Calculated properties

Compound; Symmetry; Theory; Result
FrGaSe2; C2/c; r²SCAN+rVV10; cell volume (16 atoms) 550.7 Å³
NaLiMn2S4; Pm; MACE-MPA-0 (machine-learned potential); "cell volume 175.2 Å³; number of atoms in the cell 8"
Al3In5; Amm2; PBEsol; "cell volume 359.4 Å³; number of formula units Z 2; volume per atom 22.46 Å³"
C15 ZrMn2; -; PBE; "cell volume 345.5 Å³; number of formula units Z 8; volume per atom 14.40 Å³"
NaTlAg3Bi3Cr16O56; I4, no. 79; r2SCAN; "cell volume 2328 Å³; number of atoms in the cell 160"
Cu2MgSnTe4; I-42m; r²SCAN+rVV10; cell volume (Z = 2) 473.0 Å³
Bi3SbSeTe5; Cm, no. 8; PBE; "cell volume (20 atoms) 705.7 Å³; volume per atom 35.29 Å³"
BaLuPd2P2; P63/mmc; r2SCAN; "cell volume (12 atoms) 253.3 Å³; volume per atom 21.11 Å³"
In4AlSb5; R3m; MACE-MPA-0 (machine-learned potential); cell volume (hexagonal axes, 30 atoms) 1044 Å³
SnGe6Si; R3m, no. 160; WC; cell volume (hexagonal axes, 24 atoms) 588.6 Å³
Pt3Au2; P-3m1; r2SCAN; cell volume (5 atoms) 80.75 Å³
Pb3Hg2S5; C2/m, no. 12; MACE-MPA-0 (machine-learned potential); cell volume (20 atoms) 505.2 Å³
calcium titanium oxide; R-3, no. 148; HSE06; "cell volume (hexagonal axes) 361.8 Å³; number of formula units Z 6"
WCu; P-1, no. 2; PBEsol; "cell volume 54.96 Å³; number of atoms in the cell 4"
CeMnCl6; P2/c, no. 13; HSE06; "cell volume 444.5 Å³; number of formula units Z 2"
Zr2TiGaC; Cmcm; HISS; cell volume (Z = 4) 329.2 Å³